Calculated properties

- thortveitite-type cadmium pyrovanadate: PET-OMat-S (machine-learned potential) volume of the unit cell (Z = 2) 327.4 Å³, volume per atom 14.88 Å³